When LiFe<sub>5</sub>O<sub>8</sub> (lithium ferrite) (#166) is calculated with r²SCAN+U, the max. atomic moment is 3.95 μ_B, the magnetic polarization J is 0.40 T and the energy change from FM to the most stable non-FM ordering is -258.4 meV per magnetic atom. Experimentally, LiFe5O8 (spinel) has a saturation magnetisation of 0.375 T. When ZnAlCrO<sub>4</sub> (#74) is calculated with r²SCAN+U, the max. atomic moment is 2.43 μ_B, the magnetic polarization J is 0.00 T and the energy change from FM to the most stable non-FM ordering is -15 meV per magnetic atom.